DFT results

Task: estimate the r²SCAN result for monoclinic manganese (C2/m).
Answer: electron occupation of the 3d subshell per manganese atom 5.6 and occupied Mn 3d band center relative to the Fermi level -3.45 eV

Q: What does r²SCAN give for cubic Ag3Cs4F12Sr (Im-3m)?
A: The electron occupation of the 5p subshell per cesium atom is 5.9, the occupied Cs 5p band center relative to the Fermi level is -6.67 eV, the electron occupation of the 4d subshell per silver atom is 9.3, the occupied Ag 4d band center relative to the Fermi level is -2.86 eV, the electron occupation of the 2p subshell per fluorine atom is 5.7 and the occupied F 2p band center relative to the Fermi level is -3.32 eV.

Q: What does r²SCAN give for V2Ru2Ge (R-3m)?
A: The electron occupation of the 4p subshell per germanium atom is 3.0 and the occupied Ge 4p band center relative to the Fermi level is -4.87 eV.

Task: estimate the r²SCAN result for monoclinic AlNi3Si (C2/m).
Answer: electron occupation of the 3d subshell per nickel atom 8.9, occupied Ni 3d band center relative to the Fermi level -2.45 eV, electron occupation of the 3p subshell per aluminum atom 2.4, occupied Al 3p band center relative to the Fermi level -4.70 eV, electron occupation of the 3p subshell per silicon atom 3.0 and occupied Si 3p band center relative to the Fermi level -5.33 eV

Q: What does r2SCAN+rVV10 give for C9H8ClNO3 (P-1)?
A: The electron occupation of the 2p subshell per nitrogen atom is 3.2, the occupied N 2p band center relative to the valence band maximum is -3.99 eV, the electron occupation of the 3p subshell per chlorine atom is 5.1 and the occupied Cl 3p band center relative to the valence band maximum is -3.26 eV.

Q: What does r²SCAN give for K9Sm3Si12O32F2 (P-1)?
A: The electron occupation of the 2p subshell per oxygen atom is 5.2, the occupied O 2p band center relative to the valence band maximum is -2.37 eV, the electron occupation of the 2p subshell per fluorine atom is 5.9 and the occupied F 2p band center relative to the valence band maximum is -0.80 eV.

Q: What does r2SCAN+rVV10 give for monoclinic AgCsI4Zn (P2_1/m)?
A: The electron occupation of the 5p subshell per iodine atom is 5.6 and the occupied I 5p band center relative to the valence band maximum is -1.78 eV.

Q: What does r2SCAN+rVV10 give for tetragonal Br5CuK2 (I4mm)?
A: The electron occupation of the 3p subshell per potassium atom is 6.0, the occupied K 3p band center relative to the valence band maximum is -12.76 eV, the electron occupation of the 3d subshell per copper atom is 9.4, the occupied Cu 3d band center relative to the valence band maximum is -2.58 eV, the electron occupation of the 4p subshell per bromine atom is 5.5 and the occupied Br 4p band center relative to the valence band maximum is -2.05 eV.

Q: What does r²SCAN give for NbW5Mo4 (P4/mmm)?
A: The electron occupation of the 4d subshell per niobium atom is 4.2, the occupied Nb 4d band center relative to the Fermi level is -2.56 eV, the electron occupation of the 5d subshell per tungsten atom is 4.8, the occupied W 5d band center relative to the Fermi level is -2.94 eV, the electron occupation of the 4d subshell per molybdenum atom is 5.2 and the occupied Mo 4d band center relative to the Fermi level is -3.05 eV.

Task: estimate the r2SCAN+rVV10 result for Mg2GeBi (R3m).
Answer: electron occupation of the 4s subshell per germanium atom 1.7, occupied Ge 4s band center relative to the Fermi level -8.28 eV, electron occupation of the 4p subshell per germanium atom 3.8, occupied Ge 4p band center relative to the Fermi level -2.54 eV, electron occupation of the 6s subshell per bismuth atom 1.9 and occupied Bi 6s band center relative to the Fermi level -10.96 eV

Q: What does r²SCAN give for monoclinic AuLaPt (C2/m)?
A: The electron occupation of the 5d subshell per gold atom is 9.6 and the occupied Au 5d band center relative to the Fermi level is -4.56 eV.

Task: estimate the r²SCAN result for cubic PdSbTe (P2_13).
Answer: electron occupation of the 5s subshell per tellurium atom 1.8, occupied Te 5s band center relative to the Fermi level -11.86 eV, electron occupation of the 5p subshell per tellurium atom 4.2 and occupied Te 5p band center relative to the Fermi level -3.58 eV

Task: estimate the r²SCAN result for monoclinic Al2(HPO3)3·4H2O (P2_1).
Answer: electron occupation of the 3p subshell per aluminum atom 0.8, occupied Al 3p band center relative to the valence band maximum -5.01 eV, electron occupation of the 1s subshell per hydrogen atom 0.6, occupied H 1s band center relative to the valence band maximum -5.29 eV, electron occupation of the 3p subshell per phosphorus atom 1.5 and occupied P 3p band center relative to the valence band maximum -5.10 eV

Q: What does r²SCAN give for tetragonal Al2Hf9In (P4/mmm)?
A: The electron occupation of the 3p subshell per aluminum atom is 2.4 and the occupied Al 3p band center relative to the Fermi level is -2.65 eV.

Q: What does r²SCAN give for tetragonal MnPd9Zn2 (P4/mmm)?
A: The electron occupation of the 3d subshell per manganese atom is 5.4, the occupied Mn 3d band center relative to the Fermi level is -2.94 eV, the electron occupation of the 4d subshell per palladium atom is 9.4, the occupied Pd 4d band center relative to the Fermi level is -2.65 eV, the electron occupation of the 3d subshell per zinc atom is 10 and the occupied Zn 3d band center relative to the Fermi level is -6.98 eV.

Q: What does r2SCAN+rVV10 give for monoclinic C14H15N3O (P2_1)?
A: The electron occupation of the 2p subshell per carbon atom is 2.8, the occupied C 2p band center relative to the valence band maximum is -4.65 eV, the electron occupation of the 1s subshell per hydrogen atom is 0.7, the occupied H 1s band center relative to the valence band maximum is -5.68 eV, the electron occupation of the 2p subshell per oxygen atom is 4.7 and the occupied O 2p band center relative to the valence band maximum is -2.85 eV.

Task: estimate the r²SCAN result for monoclinic KS4SiY (P2_1).
Answer: electron occupation of the 3p subshell per potassium atom 6.0, occupied K 3p band center relative to the valence band maximum -12.79 eV, electron occupation of the 4d subshell per yttrium atom 1.7, electron occupation of the 3p subshell per silicon atom 2.2, electron occupation of the 3p subshell per sulfur atom 4.8 and occupied S 3p band center relative to the valence band maximum -1.79 eV

Task: estimate the r2SCAN+rVV10 result for monoclinic Br2C18F10N2S2 (P2_1/c).
Answer: electron occupation of the 2p subshell per carbon atom 2.3, occupied C 2p band center relative to the valence band maximum -6.13 eV, electron occupation of the 2p subshell per nitrogen atom 3.5, occupied N 2p band center relative to the valence band maximum -4.09 eV, electron occupation of the 3p subshell per sulfur atom 3.7 and occupied S 3p band center relative to the valence band maximum -4.08 eV

Q: What does r²SCAN give for wurtz-kesterite GeLi2Se4Zn?
A: The electron occupation of the 3d subshell per zinc atom is 10, the occupied Zn 3d band center relative to the valence band maximum is -6.05 eV, the electron occupation of the 4s subshell per germanium atom is 1.3, the occupied Ge 4s band center relative to the valence band maximum is -9.27 eV, the electron occupation of the 4p subshell per germanium atom is 2.2 and the electron occupation of the 4p subshell per selenium atom is 4.9.

Q: What does r²SCAN give for monoclinic Ac2O6SnZn (P2_1/c)?
A: The electron occupation of the 3d subshell per zinc atom is 9.9, the occupied Zn 3d band center relative to the valence band maximum is -4.26 eV, the electron occupation of the 6d subshell per actinium atom is 1.1, the occupied Ac 6d band center relative to the valence band maximum is -2.51 eV, the electron occupation of the 5f subshell per actinium atom is 0.4 and the occupied Ac 5f band center relative to the valence band maximum is -2.25 eV.

Q: What does r²SCAN give for hexagonal BGe3Zr5 (P6_3/mcm)?
A: The electron occupation of the 4d subshell per zirconium atom is 3.1, the occupied Zr 4d band center relative to the Fermi level is -2.02 eV, the electron occupation of the 4s subshell per germanium atom is 1.3, the occupied Ge 4s band center relative to the Fermi level is -8.75 eV, the electron occupation of the 4p subshell per germanium atom is 3.0 and the occupied Ge 4p band center relative to the Fermi level is -2.66 eV.

Q: What does r²SCAN give for monoclinic barium zinc pyrovanadate (P2_1/c)?
A: The electron occupation of the 2p subshell per oxygen atom is 4.9 and the occupied O 2p band center relative to the valence band maximum is -2.00 eV.

Task: estimate the r²SCAN result for orthorhombic Cs2HO3P (Pnma).
Answer: electron occupation of the 5p subshell per cesium atom 5.9, occupied Cs 5p band center relative to the valence band maximum -6.64 eV, electron occupation of the 1s subshell per hydrogen atom 1.2, occupied H 1s band center relative to the valence band maximum -3.70 eV, electron occupation of the 3p subshell per phosphorus atom 1.5 and occupied P 3p band center relative to the valence band maximum -4.81 eV

Task: estimate the r²SCAN result for tetragonal CuPt3Si4Y2 (P-4m2).
Answer: electron occupation of the 4d subshell per yttrium atom 2.2, occupied Y 4d band center relative to the Fermi level -2.84 eV, electron occupation of the 5d subshell per platinum atom 8.9, occupied Pt 5d band center relative to the Fermi level -4.69 eV, electron occupation of the 3d subshell per copper atom 9.7 and occupied Cu 3d band center relative to the Fermi level -3.52 eV